Computed values

We ran r²SCAN + spin-orbit coupling on Y₃BiS₆ (R-3) and found that its valence-band spin splitting is 0.00 meV, its α (VB spin splitting) is 0.00 eV Å, its spin splitting of the conduction band is 0.00 meV and its CB spin-splitting coefficient α is 0.00 eV Å.
When K₂Mn(SO₄)₂·2H₂O (P-1) is calculated with r²SCAN+U shifted to the HSE06 gap, the n(0) is 1.56, the ε∞ is 2.43, the n(589 nm) is 1.57, the long-wavelength birefringence is 0.020, the birefringence at 589 nm is 0.021 and the Vd is 78.
When MgGaSn₂ (P4/mmm) is calculated with r²SCAN, the mean Bader effective charge QB of Mg is 1.50 e, the mean Bader effective charge QB of Ga is -0.27 e and the mean Bader effective charge QB of Sn is -0.62 e.
We ran r²SCAN on HfMoCr₄ (F-43m) and found that its dNN(Cr–Cr) is 2.43 Å, its dNN(Mo–Cr) is 2.86 Å and its dNN(Hf–Cr) is 2.87 Å.
When Sc4CCl5 (C2/m) is calculated with r²SCAN, the Sc 3d PDOS at EF (states/eV/Sc atom) is 0.88, the C 2p PDOS at EF (states/eV/C atom) is 0.052 and the Cl 3p PDOS at EF (states/eV/Cl atom) is 0.046.
We ran r²SCAN+rVV10 on Rb₃VS₄ (Pnma) and found that its EFG tensor eigenvalue Vzz for V is -0.61 ×10²¹ V/m², its quadrupole asymmetry parameter for vanadium is 0.21, its magnitude of the V quadrupole coupling constant is 0.762 MHz and its highest zero-field quadrupole resonance frequency of the V nuclei is 0.162 MHz.
When AcLaTl₂Te₃Se (Cm) (Cm ordered phase, 50% dissimilar pairs) is calculated with r²SCAN, the calculated band gap is 1.57 eV.
When Ba6ZrS8 (Fm-3m) is calculated with r²SCAN and r²SCAN+rVV10, the highest polar longitudinal optical phonon frequency is 285 cm-1.
We ran r²SCAN on MgMnGe (P4/nmm) and found that its density is 4.79 g/cm³, its E_compound − E_competing phases is -36 meV/atom, its cohesive energy (E_coh) is 3.24 eV atom⁻¹ and its DOS(EF) is 0.29 per eV per atom.
We ran r²SCAN on CrNi₂Ir (P4₂/mmc) and found that its formation energy per atom is -0.10 eV atom⁻¹.
We ran r²SCAN+DMFT at 600 K with a fixed double counting, paramagnetic on LiCo2Ni5 (Fmm2) and found that its DMFT-calculated electronic gap of the paramagnet is 0.0 eV, its maximum instantaneous local moment along a single axis (DMFT) is 1.59 μB and its maximum single-axis long-lived local moment of the paramagnetic phase from DMFT is 0.83 μB.
When a pair made of F on the C site and a C-on-Si antisite in 4H-SiC is calculated with HSE06, the spin magnetic moment in the +3 charge state is 0 μB, the spin magnetic moment in the +2 charge state is 1 μB, the spin magnetic moment in the +1 charge state is 0 μB, the spin magnetic moment in the 0 charge state is 1 μB, the spin magnetic moment in the -1 charge state is 0 μB and the spin magnetic moment in the -3 charge state is 0 μB.
When NbOF₃ (Cmcm) is calculated with r²SCAN+rVV10, the K/μ is 1.41, the longitudinal acoustic velocity is 5.72 km s⁻¹, the shear wave velocity is 3.45 km s⁻¹, the average speed of sound is 3.82 km s⁻¹, the T_Debye is 486 K and the lower limit of lattice thermal conductivity is 1.3 W m-1 K-1.
When Np2O2S (P-3m1) is calculated with r²SCAN, the hull distance is 0.0 meV/atom, the cohesive energy (E_coh) is 6.62 eV atom⁻¹, the density is 9.79 g/cm³ and the ΔEf with SOC is -3.079 eV atom⁻¹.
We ran r²SCAN on Zr2Rh5Ga (Pbam) and found that its density of states at the Fermi level is 0.55 per eV per atom.
We ran r²SCAN and r²SCAN+rVV10 on ZnIn2Se3S (P1) (remark: signs depend on the cell's orientation) and found that its EO coefficient r33 is 0.12 pm/V, its EO coefficient r23 is 0.11 pm/V, its EO coefficient r21 is -0.06 pm/V, its EO coefficient r43 is -0.06 pm/V, its EO coefficient r22 is -0.04 pm/V and its EO coefficient r62 is -0.03 pm/V.